We ran r2SCAN meta-GGA on YNi6Si6 in P-4b2 and found that its elastic shear modulus is 87.8 GPa, its Young's modulus is 227 GPa, its Poisson's ratio is 0.29, its crystal density is 6.20 g/cm3, its inverse volume compressibility is 183 GPa and its universal anisotropy index A^U is 0.01.
When Ca14Ac7P6NI28 in P3 is calculated with r2SCAN meta-GGA, the elastic shear modulus is 7 GPa and the Young's modulus is 18 GPa.
When CsNa$_2$Th$_4$Mg$_6$P$_6$N$_4$F in No. 139 is calculated with r2SCAN meta-GGA, the elastic shear modulus is 31 GPa and the Young's modulus is 79 GPa.
When LiTlTe2 in I-42d is calculated with r2SCAN+rVV10, the elastic shear modulus is 10 GPa and the Young's modulus is 26 GPa.
We ran r2SCAN meta-GGA on V8Co in I4/mmm and found that its elastic shear modulus is 51 GPa.
When Ta4Ga2CN in P-3m1 is calculated with r2SCAN meta-GGA, the elastic shear modulus is 116 GPa, the Young's modulus is 296 GPa, the Poisson's ratio is 0.28, the crystal density is 13.3 g/cm3, the inverse volume compressibility is 223 GPa and the universal anisotropy index A^U is 0.23.
When Zr$_{10}$WSb$_5$ in No. 97 is calculated with r2SCAN meta-GGA, the elastic shear modulus is 57.7 GPa, the Young's modulus is 149 GPa, the Poisson's ratio is 0.29, the crystal density is 8.02 g/cm3, the inverse volume compressibility is 118 GPa and the universal anisotropy index A^U is 0.46.
When InTi$_3$Se$_6$ in No. 148 is calculated with r2SCAN+rVV10, the elastic shear modulus is 18.8 GPa, the Young's modulus is 45.7 GPa, the Poisson's ratio is 0.22, the crystal density is 4.77 g/cm3, the inverse volume compressibility is 20.7 GPa and the universal anisotropy index A^U is 3.5.
When ZrSn$_3$O$_8$ in No. 13 is calculated with r2SCAN meta-GGA, the elastic shear modulus is 86 GPa and the Young's modulus is 224 GPa.
When AgMg2InS4 in I-42m is calculated with r2SCAN+rVV10, the elastic shear modulus is 17 GPa and the Young's modulus is 46 GPa.
When Y7Zn3 in Amm2 is calculated with r2SCAN meta-GGA, the elastic shear modulus is 21.4 GPa, the Young's modulus is 55.9 GPa, the Poisson's ratio is 0.31, the crystal density is 5.09 g/cm3 and the inverse volume compressibility is 47.8 GPa.
We ran r2SCAN meta-GGA on luberoite (Pt$_5$Se$_4$) and found that its elastic shear modulus is 53.6 GPa, its Young's modulus is 143 GPa, its Poisson's ratio is 0.33, its crystal density is 12.7 g/cm3, its inverse volume compressibility is 143 GPa and its universal anisotropy index A^U is 0.98. When it is measured, the density is 12.79 g/cm³ (luberoite, measured specific gravity, synthetic).
When Sc$_6$As$_3$P$_2$S in No. 12 is calculated with r2SCAN meta-GGA, the elastic shear modulus is 68.2 GPa, the Young's modulus is 166 GPa, the Poisson's ratio is 0.22, the crystal density is 4.18 g/cm3, the inverse volume compressibility is 97.6 GPa and the universal anisotropy index A^U is 0.28.
We ran r2SCAN meta-GGA on Ca3In2Ga in P-3m1 and found that its elastic shear modulus is 24.3 GPa, its Young's modulus is 60.4 GPa, its Poisson's ratio is 0.24, its crystal density is 4.31 g/cm3, its inverse volume compressibility is 39.3 GPa and its universal anisotropy index A^U is 2.4.
When manganese(III) metaphosphate in No. 9 is calculated with r2SCAN+U, the elastic shear modulus is 30.1 GPa, the Young's modulus is 75.0 GPa, the Poisson's ratio is 0.25, the crystal density is 2.68 g/cm3, the inverse volume compressibility is 47.9 GPa and the universal anisotropy index A^U is 1.5.
When MnScCr$_2$Se$_6$ in No. 146 is calculated with r2SCAN meta-GGA, the elastic shear modulus is 29.6 GPa, the Young's modulus is 78.4 GPa, the Poisson's ratio is 0.32, the crystal density is 5.27 g/cm3, the inverse volume compressibility is 73.5 GPa and the universal anisotropy index A^U is 0.42.